Calculated properties

crystal, space group, functional, result
Ni₅SnSe₂, Fmmm, PBEsol+DMFT, Sommerfeld coefficient 15.096 mJ/(mol K²)
TiRhSn, Cm, r2SCAN, heat capacity at constant volume (50 K) 18.0 J/(mol K); heat capacity at constant volume (100 K) 45.0 J/(mol K); heat capacity at constant volume (200 K) 64.8 J/(mol K); heat capacity at constant volume (298 K) 69.9 J/(mol K); heat capacity at constant volume (600 K) 73.5 J/(mol K); heat capacity at constant volume (1000 K) 74.4 J/(mol K)